Computed values

Au$_2$O(SeO$_3$)$_2$ (Pba2, orthorhombic), holes | HSE06 with spin–orbit coupling (remark: The holes are so heavy that they may hop rather than move in bands, which the calculation assumes) | Seebeck coefficient at 600 K (doping 1e+18 per cm³): 812 μV/K | Seebeck coefficient at 600 K (doping 1e+19 per cm³): 614 μV/K | Seebeck coefficient at 600 K (doping 1e+20 per cm³): 415 μV/K | Seebeck coefficient at 600 K (doping 1e+21 per cm³): 212 μV/K
ordered CuIn$_{0.25}$Ga$_{0.25}$Al$_{0.5}$S$_2$ (Amm2, orthorhombic) | revM06 | median energy of the optical transitions: 9.084 eV
Au$_2$Zn (Cmc2$_1$, orthorhombic), fixed Au$_2$Al cell | PBEsol | density of states within about 0.2 eV of the Fermi level: 0.319 states/eV per atom | Drude plasma energy (mean over directions): 7.574 eV | resistivity times mean free path, ρλ (mean over directions): 9.345 10⁻¹⁶ Ω m²
K$_2$MnU$_2$Se$_6$ (C2/m, monoclinic) | r2SCAN+rVV10 | formation energy: -1.4 eV per atom
K$_2$TlBr$_3$ (Immm, orthorhombic), (100) surface, 9.3 Å thin film | PBEsol | surface electron affinity: 1.6 eV
Ga$_4$GeO$_7$ (Pmn2$_1$, orthorhombic) | r²SCAN | shear modulus: 23 GPa | Young's modulus: 59 GPa
Na$_2$DyTmS$_4$ (P2/m, monoclinic) | r2SCAN shifted to the HSE06 gap | refractive index at 589 nm (perpendicular to the ab plane): 2.22 | refractive index at 589 nm (along b): 2.36 | refractive index at 589 nm (along a): 2.36
CdCN$_2$ (R$\bar{3}$m, rhombohedral), substitutional sulfur on the nitrogen site | r2SCAN with HSE06 band edges | zero phonon line (hole capture at charge -1): 1.99 eV | relaxation energy (hole capture at charge -1): 1.40 eV | mean phonon energy (hole capture at charge -1): 25 meV | lower bound on the Huang Rhys factor (hole capture at charge -1): 56.5 | classical barrier to nonradiative capture (hole capture at charge -1): 0.06 eV
knebelite (MnFeSiO$_4$) | r2SCAN+U | electrons per atom (filled shells, O 2p): 5.2 | band centre from the valence band top (filled shells, O 2p): -4.63 eV
C9H13N5O5 (P21) | r2SCAN+rVV10 shifted to the HSE06 gap | onset of direct absorption at 1 per μm: 3.60 eV | calculated onset above band gap: 0.02 eV | onset of direct absorption at 10 per μm: 4.22 eV | direct absorption at 589 nm: 0.00 per μm | efficiency of an ideal solar cell 0.5 μm thick by direct absorption: 0.6 %
H3PO4 (P21/c) | HSE06 | calculated band gap: 7.9 eV
Na$_3$Pd$_4$Sc$_3$Te$_{14}$ (R3m, rhombohedral) | r2SCAN+rVV10 | magnetic moment: 0.0 μB per atom
C$_4$H$_8$F$_4$MoN$_2$O$_4$Zn (P3$_1$21, trigonal) | HSE06 | calculated least direct gap: 4.37 eV | calculated band gap with spin-orbit coupling: 4.36 eV
EuCu2Ge2 (I4/mmm) | r²SCAN | states at the Fermi level per eV per atom of its element (Eu 5d): 0.36 | states at the Fermi level per eV per atom of its element (Eu 4f): 1.11 | states at the Fermi level per eV per atom of its element (Cu 3d): 0.11 | states at the Fermi level per eV per atom of its element (Ge 4s): 0.038 | states at the Fermi level per eV per atom of its element (Ge 4p): 0.32
CoIr$_3$ (Pm$\bar{3}$m, cubic) | r²SCAN | density: 19.49 g/cm³ | energy above competing phases: 42 meV/atom | cohesive energy: 6.48 eV/atom | states at Fermi level: 0.90 per eV per atom
BaZn3ScGaO7 (P63mc) | HSE06 | calculated band gap: 4.2 eV
BaAs$_2$O$_6$ (P$\bar{3}$1m, trigonal) | r²SCAN | elastic constant (C11): 265 GPa | elastic constant (C12): 99.9 GPa | elastic constant (C13): 56.3 GPa | elastic constant (C33): 165 GPa | elastic constant (C44): 42.0 GPa | elastic constant (C15): 21.4 GPa
Sr$_3$NbO$_6$ (P2$_1$/c, monoclinic) | r²SCAN | elastic constant (C11): 173 GPa | elastic constant (C12): 85.5 GPa | elastic constant (C13): 72.5 GPa | elastic constant (C22): 174 GPa | elastic constant (C23): 64.8 GPa | elastic constant (C33): 155 GPa
Zr$_5$Sb$_3$Se (P6$_3$/mcm, hexagonal) | r2SCAN+rVV10 | density: 7.79 g/cm³ | energy above competing phases: 29 meV/atom | cohesive energy: 5.55 eV/atom | states at Fermi level: 0.61 per eV per atom
Ruddlesden-Popper Sr$_2$HfO$_4$ (I4/mmm, tetragonal), oxygen self-interstitial, growth conditions most conducive to defect formation | r2SCAN with HSE06 band edges (remark: further charges may be stable; The perfect crystal gains by a distortion that a defect or a carrier set off in another calculation, so it is probably unstable at 0 K, and these numbers are for the undistorted form) | formation energy with Fermi level at valence band top (charge -1): 3.45 eV | formation energy with Fermi level at valence band top (charge -2): 5.73 eV
ordered Sc$_{0.2}$In$_{0.2}$Ga$_{0.2}$Al$_{0.4}$N (C222$_1$, orthorhombic) | PET-MAD-S 1.6 (machine-learned potential) | transverse speed of sound in a polycrystal: 4.200 km/s | elastic Debye temperature: 604.2 K
C$_5$H$_8$NO$_3$PS (P2$_1$/c, monoclinic) | r2SCAN+rVV10 | electrons per atom (filled shells, C 2p): 2.8 | band centre from the valence band top (filled shells, C 2p): -5.54 eV | electrons per atom (filled shells, H 1s): 0.6 | band centre from the valence band top (filled shells, H 1s): -6.92 eV | electrons per atom (filled shells, P 3p): 1.3 | band centre from the valence band top (filled shells, P 3p): -5.75 eV
ordered ZnIn$_{0.5}$Ga$_{2.5}$ (Immm, orthorhombic) | r²SCAN | calculated band gap: 0.0 eV
α-Hf$_2$O(PO$_4$)$_2$ (C2/m, monoclinic) | Slack's formula on r2SCAN's elastic constants | lattice thermal conductivity at 300 K by Slack's formula: 4.16 W/(m K)